Computed values

Calculations on Zr3Zn (Pm-3m) with PBE yield an energy of formation of -0.1 eV per atom.
With SevenNet-l3i5 (machine-learned potential), we obtain for defect chalcopyrite ZnIn2Te4 an energy of formation of -0.4 eV per atom.
With r²SCAN, we obtain for Ba3AgAuO5 (C2/c) a density of 7.40 g/cm³, an energy above competing phases of 13 meV/atom and a cohesive energy of 4.57 eV/atom.
With PBE+D3(BJ), we obtain for an isolated sheet of ordered AlSe0.5S0.5 (bilayer, parallel stacking, Se over S) a binding energy of the two layers of 0.189 J/m².